Calculated properties

When a Gd dopant on a Cd site (Gd_Cd) in Mg5CdS6 (space group C2/m) is calculated with HSE (remark: further charges may be stable; 4f levels left out), the transition level above valence band (+1/0) is 3.05 eV and the transition level below conduction band (+1/0) is 0.02 eV. We ran r²SCAN on SrCa3Sn12 (space group P4/mmm) and found that its states at the Fermi level per eV per atom of its element (Sr 4d) is 0.21, its states at the Fermi level per eV per atom of its element (Ca 3d) is 0.19, its states at the Fermi level per eV per atom of its element (Sn 5s) is 0.029 and its states at the Fermi level per eV per atom of its element (Sn 5p) is 0.23.